Formula	Symmetry	Case	Theory	Result
ordered MgS0.5Se0.5	I-42d, no. 122	-	PET-OMat-S (machine-learned potential)	elastic constant C44 24.36 GPa; Poisson's ratio (Hill average) 0.347; longitudinal speed of sound in a polycrystal 5.196 km/s; transverse speed of sound in a polycrystal 2.512 km/s; elastic Debye temperature 287.7 K
ordered BaPd2In0.5Ga1.5	P-4m2, no. 115	-	r²SCAN	elastic constant (C11) 102 GPa; elastic constant (C12) 55.0 GPa; elastic constant (C13) 63.2 GPa; elastic constant (C33) 91.9 GPa; elastic constant (C44) 26.4 GPa; elastic constant (C66) 7.1 GPa
MgZrNi2	Fm-3m, no. 225	-	GGA-PBEsol	formation energy -0.33 eV/atom
Na3PtIn3O8	R-3m	-	r²SCAN	electron mass (in the ab plane) 0.37 m_e; electron mass (along c) 0.44 m_e
ordered LaAu2Ge0.5Si1.5(112) surface	P-4m2, no. 115	outermost layer AuSi, subsurface La2Au2GeSi	r²SCAN	work function 3.98 eV
AgCuF5	P-1	-	r²SCAN	electron density of states mass 11 m_e; effective density of conduction states at 300 K 9.4e+20 per cm³; distance to the next conduction band of its spin 0.02 eV; hole mass 0.83 m_e; hole density of states mass 2.9 m_e; effective density of valence states at 300 K 1.2e+20 per cm³
RbAgZrTe2S	P21/m, no. 11	-	r2SCAN+rVV10	energy above hull 0.0 meV/atom; cohesive energy 4.16 eV/atom; density 5.49 g/cm³; formation energy with spin-orbit coupling -1.147 eV/atom
PtZnAg2	P4mm, no. 99	-	MS0	density of states within about 0.2 eV of the Fermi level 0.253 states/eV per atom; mean Fermi velocity 10.81 10⁵ m/s
R-3 MgPSe3(0001) on R-3m Al4C3(0001)	-	-	r2SCAN+rVV10	work of separation 0.347 J/m²; shortest distance across 3.19 Å; interface dipole 0.0973 eV
Rb5CmO4	Pmmn, no. 59	-	HSE06	calculated least direct gap 2.61 eV; calculated band gap with spin-orbit coupling 2.08 eV
Cs2SrPb(CO3)TeF2	P-6m2	-	r²SCAN	volume 23.1 Å³/atom
ordered HgSn0.5Ge0.5As2	I-4, no. 82	-	HSE06	calculated band gap 0.00 eV